Q: What does r²SCAN give for YCu (Cmcm, No. 63)?
A: The cell volume (Z = 4) is 172.3 Å³.

Q: What does HSE06 give for Y2(SeO3)2(SeO4) (C2/c, No. 15)?
A: The cell volume (Z = 4) is 988.8 Å³.

Task: estimate the r²SCAN result for K4Zr5O12 (P-3m1, No. 164).
Answer: cell volume (Z = 1) 307.9 Å³

Q: What does PBEsol give for CsMgAuTe2 (Cmme, No. 67)?
A: The cell volume is 687.7 Å³, the number of atoms in the cell is 20 and the volume per atom is 34.39 Å³.

Task: estimate the r²SCAN result for LaYRhPt (Amm2).
Answer: cell volume 183.8 Å³, number of atoms in the cell 8 and volume per atom 22.98 Å³

Task: estimate the r²SCAN result for mitrofanovite Pt3Te4.
Answer: cell volume (hexagonal axes, 21 atoms) 513.5 Å³

Task: estimate the HSEsol result for hawleyite (CdS).
Answer: cell volume (8 atoms) 196.9 Å³

Q: What does PET-MAD-S 1.6 (machine-learned potential) give for TaWMo2P4 (Pmm2, No. 25)?
A: The cell volume is 236.2 Å³, the number of atoms in the cell is 16 and the volume per atom is 14.76 Å³.

Q: What does PBEsol give for HfMo3Zr2C2N4 (Amm2, No. 38)?
A: The cell volume (24 atoms) is 264.1 Å³.

Q: What does SevenNet-l3i5 (machine-learned potential) give for Cs2AuI (P4/mmm, No. 123)?
A: The cell volume is 185.1 Å³ and the number of atoms in the cell is 4.

Q: What does PBE give for half-Heusler LiInSn (F-43m, No. 216)?
A: The cell volume is 314.3 Å³ and the number of atoms in the cell is 12.

Task: estimate the PBE result for InSb2Se4Br (C2/m, No. 12).
Answer: cell volume 948.5 Å³ and number of formula units Z 4

Q: What does PBEsol give for HfWN2 (P-3m1)?
A: The cell volume is 42.80 Å³ and the number of atoms in the cell is 4.

Q: What does r²SCAN give for TaSbO4F2 (P-3m1, No. 164)?
A: The cell volume (Z = 6) is 711.4 Å³ and the volume per atom is 14.82 Å³.

Q: What does r2SCAN+D3(BJ)-ATM give for Zn3S2Se (Cm, No. 8)?
A: The cell volume (Z = 4) is 488.3 Å³.

Task: estimate the HISS result for PdSnSb2 (Cmmm).
Answer: cell volume 194.0 Å³, number of formula units Z 2 and volume per atom 24.25 Å³

Q: What does r²SCAN give for TiNi4Al5 (P4/mmm, No. 123)?
A: The cell volume is 125.7 Å³ and the number of atoms in the cell is 10.

Q: What does r²SCAN give for Ba3HfO5 (P4/mmm, No. 123)?
A: The cell volume is 323.6 Å³ and the number of atoms in the cell is 18.

Task: estimate the r2SCANh result for Sc15OsMo8O48 (Fmm2, No. 42).
Answer: cell volume (288 atoms) 3326 Å³

Task: estimate the r²SCAN result for BaCaGe (Pnma, No. 62).
Answer: cell volume 400.1 Å³ and number of formula units Z 4

Task: estimate the rev-vdW-DF2 result for Pb2InVO6 (Pmm2).
Answer: cell volume 147.1 Å³ and number of formula units Z 1

Task: estimate the r²SCAN result for NaLa6Hf10Se6S20 (C2/m).
Answer: cell volume (Z = 2) 2047 Å³

Task: estimate the PBEsol result for WMnCoGa (I4/mmm, No. 139).
Answer: cell volume (Z = 4) 196.7 Å³ and volume per atom 12.30 Å³

Q: What does GFN1-xTB (tight binding) give for ZrW2Se8 (P-3m1, No. 164)?
A: The cell volume (11 atoms) is 301.5 Å³.

Q: What does HSE06 give for HfNb5Pd2 (Immm, No. 71)?
A: The cell volume (16 atoms) is 278.8 Å³.

Task: estimate the PBEsol result for PtNi2Al3 (Cmmm, No. 65).
Answer: cell volume (12 atoms) 151.8 Å³

Task: estimate the PW91 result for wurtzite SiGe (P63mc, No. 186).
Answer: cell volume 87.58 Å³, number of formula units Z 2 and volume per atom 21.90 Å³

Q: What does r²SCAN give for MoNiIrSi2 (P-1, No. 2)?
A: The cell volume is 1066 Å³ and the number of atoms in the cell is 80.

Task: estimate the r²SCAN result for Sr4CoO5 (P21/m).
Answer: cell volume (Z = 2) 321.4 Å³

Q: What does r²SCAN give for LaYGa2O6 (C2/c, No. 15)?
A: The cell volume (160 atoms) is 2085 Å³ and the volume per atom is 13.03 Å³.

Q: What does r2SCAN+D3(BJ) give for HfSn2S6 (P-31m, No. 162)?
A: The cell volume (9 atoms) is 208.3 Å³.

Task: estimate the r²SCAN result for YRu2Si2 (I4/mmm, No. 139).
Answer: cell volume 165.6 Å³ and number of formula units Z 2